Computed values

Q: What does a fit to the RPA's screening (on r2SCAN's bands) give for CuBe₂AlTe₄ [#82]?
A: The inverse screening radius is 1.20 Å⁻¹.

Task: estimate the a fit to the RPA's screening (on r2SCAN's bands) result for MgZn3O4 [Cm].
Answer: inverse screening radius 1.38 Å⁻¹